Calculated properties

| formula | space group | functional | bulk modulus [GPa] |
|---|---|---|---|
| ScCoNi2C | No. 123 | r²SCAN | 193 |
| cyanuric chloride | No. 15 | r2SCAN+rVV10 | 14 |
| BiPdIr2O6 | Cmmm | r²SCAN | 222 |
| La2Zn4Ga3Ge | No. 115 | r²SCAN | 79 |
| Cu3BeFe8O16 | No. 5 | r2SCAN+U | 180 |
| NbS2H | No. 160 | PET-MAD-S 1.6+D3(BJ) (machine-learned potential) | 57 |
| CuVF6 | No. 2 | r²SCAN | 30 |
| Y2PdPt3Ge4 | No. 115 | r²SCAN | 142 |
| CaPdBN | No. 129 | r²SCAN | 128 |
| Ru3AuAl4 | No. 47 | r²SCAN | 203 |
| SrCa5Mn4Ga2O16 | Pm | r2SCAN+U | 152 |
| BaSi(AsO4)2 | No. 12 | r²SCAN | 76 |
| LiHgPaCl6 | No. 163 | r2SCAN+rVV10 | 7 |
| AgCd2GaTe4 | No. 121 | r2SCAN+rVV10 | 45 |
| Y2Zn6Mg | No. 164 | PET-MAD-S 1.6 (machine-learned potential) | 66 |
| In4AsSb3 | No. 121 | r²SCAN | 46 |